First-principles data

| compound | space group | case | theory | remark | result | experimental value |
|---|---|---|---|---|---|---|
| yttrium dititanate | Cmc21 | hole carriers | r2SCAN+SOC | The holes are so heavy that they may hop rather than move in bands, which the calculation assumes | Seebeck coefficient at 600 K (doping 1e+18 per cm³) 832 μV/K; Seebeck coefficient at 600 K (doping 1e+19 per cm³) 633 μV/K; Seebeck coefficient at 600 K (doping 1e+20 per cm³) 435 μV/K; Seebeck coefficient at 600 K (doping 1e+21 per cm³) 236 μV/K | - |
| Mg4IrCu2 | R-3m | - | r²SCAN | - | field gradient Vzz (Cu) -0.45 ×10²¹ V/m²; field gradient's asymmetry (Cu) 0.00; quadrupole coupling size (Cu) 2.38 MHz; highest NQR line (Cu) 1.19 MHz | - |
| LaNiCuGa2 | P4/nmm | - | r²SCAN | - | volume 17.9 Å³ per atom | - |
| BaSr8As6 | R-3 | - | r2SCAN+SOC | - | valence spin splitting 0.00 meV; valence spin splitting coefficient α 0.00 eV Å; conduction spin splitting 0.00 meV; conduction spin splitting coefficient α 0.00 eV Å | - |
| Ti2CN | P4/mmm | - | r²SCAN | - | absorption of a small sphere in water (400 to 700 nm) 15 μm²/μm³; absorption of a small sphere in water (700 to 1350 nm) 12 μm²/μm³ | - |
| LaPdAg2 | Cmcm | - | r²SCAN | - | phonon-limited resistivity at 300 K 26.0 μΩ cm | - |
| ZnNiFe4O8 | R3m | - | r2SCAN+U | - | magnetic moment 1.29 μB per atom | Zn0.5Ni0.5Fe2O4 (alloy, spinel, Fd-3m): saturation moment per atom 0.714 μB (low temperature) |
| YNiSi2 | Cmcm | - | r²SCAN | - | volume 16.1 Å³ per atom | - |
| Sc3Te4 | C2/m | (110) surface, 11.6 Å film | HSE12 | doubtful: it includes the strain energy of another functional's geometry | surface energy 0.57 J/m² | - |
| ThAu2P2 | P-3m1 | - | r2SCAN+SOC | - | valence spin splitting 0.00 meV; valence spin splitting coefficient α 0.00 eV Å; conduction spin splitting 0.00 meV; conduction spin splitting coefficient α 0.00 eV Å | - |
| La4Ni2In5 | P2/m | - | r²SCAN | - | states at the Fermi level per eV per atom of its element (La 5d) 0.90; states at the Fermi level per eV per atom of its element (La 4f) 0.10; states at the Fermi level per eV per atom of its element (Ni 3d) 0.29; states at the Fermi level per eV per atom of its element (In 5s) 0.044; states at the Fermi level per eV per atom of its element (In 5p) 0.49 | - |
| Ta2GaC MAX phase | P63/mmc | - | r²SCAN | - | formation energy -0.60 eV per atom | - |
| LaBiMn2O6 | Pmc21 | - | r2SCAN+U | - | mean Bader charge (La) 2.15 e; mean Bader charge (Bi) 1.97 e; mean Bader charge (Mn) 1.80 e; mean Bader charge (O) -1.29 e | - |
| ZnSnSbP | I212121 | - | r2SCAN+rVV10 | - | hole mass (along b) 0.15 m_e; hole mass (along a) 0.22 m_e; hole mass (along c) 0.39 m_e | - |
| Zn2SeS | R3m | S on Zn's site, site 3a at 0 0 0 | r2SCAN with HSE06 band edges | further charges may be stable | emission width at 300 K (hole capture at charge -2) 0.43 eV | - |
| Zr4VGa3 | I4/mcm | - | r²SCAN | - | mean Bader charge (Zr) 1.11 e; mean Bader charge (V) 0.45 e; mean Bader charge (Ga) -1.63 e | - |